Simulation summary

Formula; Space group; System; Functional; Remark; Result
C₁₀H₁₆CoO₁₀; P1̄, No. 2; -; r²SCAN+U+rVV10; -; "elastic shear modulus 10.8 GPa; Young's modulus 28.3 GPa; ν 0.31; density ρ 1.89 g/cc; incompressibility K 18.0 GPa; elastic anisotropy index Aᵁ 5.9"
CrCsP₂S₂Se₅; C2, No. 5; -; r²SCAN+rVV10; -; mean local plus induced spin moment per Cr atom 3 Bohr magnetons
CuAu2GeTe4; I-4; -; r²SCAN+rVV10; metallic, and in good metals electrons carry most of the heat; "ratio of bulk modulus to shear modulus 3.74; compressional wave velocity 3.31 km s⁻¹; shear wave velocity 1.47 km s⁻¹; average acoustic velocity 1.66 km s⁻¹; Debye temperature 162 K; minimal lattice thermal conductivity (k_min) 0.37 W m-1 K-1"
α-Al₂O₃; -; C–H defect pair (C_Al–Hᵢ); PBE0; -; pair binding energy (energy cost of separating the pair) for C_Al′ + Hᵢ• ⇌ (C_Al–Hᵢ)× 4.08 eV
interface of β-AlGaO3 with β-AlGa0.75In0.25O3 on a (2̄01) β-AlGa0.75In0.25O3 substrate; -; -; a dielectric-dependent hybrid + spin-orbit coupling; this method failed a lab check: barrier for holes; valence-band edge of β-AlGaO3 above that of β-AlGa0.75In0.25O3 -0.174 eV
Cu₃F₈Rb₂; C2/m, No. 12; -; r2SCAN; -; magnetic moment 0.00 μB per atom
AgBa₂In₂; C2/m, No. 12; -; r2SCAN; -; "interband contribution to ε2 at 0.5 eV 55; interband contribution to ε2 at 0.75 eV 38; interband contribution to ε2 at 1 eV 28; interband contribution to ε2 at 1.25 eV 21; interband contribution to ε2 at 1.5 eV 17; interband contribution to ε2 at 2 eV 13"
amorphous AlN; -; Zn on Al's site; HSE06; "this method failed its lab check in oxides; a learned potential made the glass; the carrier often lies away from the defect"; site-to-site standard deviation of the ε(0/-1) transition level relative to the valence band maximum 0.18 eV